DFT results

When cubic FeMnTiSb (F-43m) is calculated with DFT (r2SCAN) (remark: has imaginary modes), the softest phonon mode frequency (negative if unstable) is -36 cm-1 and the phonon cut-off frequency ν_max is 247 cm-1.
We ran r²SCAN+U on cubic double perovskite WMnSr2O6 (remark: has imaginary modes) and found that its softest phonon mode frequency (negative if unstable) is -160 cm-1 and its phonon cut-off frequency ν_max is 863 cm-1.
When fcc lanthanum metal (Fm-3m) is calculated with DFT (r2SCAN) (remark: has imaginary modes), the softest phonon mode frequency (negative if unstable) is -25 cm-1 and the phonon cut-off frequency ν_max is 79 cm-1.
We ran r²SCAN+U on tetragonal MoSn2O6 (P4_2/mnm) (remark: has imaginary modes) and found that its softest phonon mode frequency (negative if unstable) is -230 cm-1 and its phonon cut-off frequency ν_max is 767 cm-1.
We ran DFT (r2SCAN) on monoclinic SrHfAs2O8 (C2/m) (remark: has imaginary modes) and found that its softest phonon mode frequency (negative if unstable) is -54 cm-1, its phonon cut-off frequency ν_max is 972 cm-1 and its ωLO,max at Γ is 956 cm-1.
When triclinic W2CuYO8 (P-1) is calculated with DFT (r2SCAN) (remark: has imaginary modes), the softest phonon mode frequency (negative if unstable) is -18 cm-1, the phonon cut-off frequency ν_max is 923 cm-1 and the ωLO,max at Γ is 917 cm-1.
When Ba3Ti2VO8 (P-3m1) is calculated with r²SCAN+U (remark: has imaginary modes), the softest phonon mode frequency (negative if unstable) is -74 cm-1, the phonon cut-off frequency ν_max is 890 cm-1 and the ωLO,max at Γ is 880 cm-1.